First-principles data

CaTa2O6 in P-31m | HSE06, on the structure from r2SCAN | high-frequency dielectric constant (HSE06): 3.74